Calculations on NbRh (#123) with MACE-MPA-0 (machine-learned potential) yield a unit cell volume (Z = 1) of 32.02 Å³.

Calculations on SnGe2 (#164) with DFT (PBE) yield a unit cell volume (Z = 2) of 167.8 Å³.

Calculations on Cu5AgSi (#123) with PET-OMat-S (machine-learned potential) yield a unit cell volume (7 atoms) of 95.58 Å³.

With HSE06 hybrid DFT, we obtain for Pb8Ti7VO24 (#221) a unit cell volume of 480.8 Å³ and a number of atoms in the cell of 40.

With r2SCAN meta-GGA, we obtain for NaNbSi2O7·3H2O (#1) a unit cell volume of 389.2 Å³ and a number of formula units Z of 2.

With r²SCAN+D3(BJ), we obtain for C2F4 (tetrafluoroethylene) (#14) a unit cell volume (Z = 2) of 140.3 Å³ and a volume per atom of 11.69 Å³.

With DFT (PBEsol), we obtain for Sn2PTeSe3 (#5) a unit cell volume of 763.2 Å³ and a number of formula units Z of 4.

Calculations on La6As3Bi2Sb (#12) with DFT (PBEsol) yield a unit cell volume of 759.7 Å³ and a number of atoms in the cell of 24.

Calculations on alpha-Ta3Ge with r2SCAN meta-GGA yield a unit cell volume of 551.7 Å³ and a number of atoms in the cell of 32.

Calculations on Sn2HfGeP4 (#8) with r²SCAN+D3(BJ) yield a unit cell volume (16 atoms) of 411.2 Å³.

Calculations on Si2CSn (#42) with WC yield a unit cell volume (16 atoms) of 296.5 Å³.

Calculations on CuAl7 (Cmmm) with HSE06 hybrid DFT yield a unit cell volume (16 atoms) of 251.3 Å³.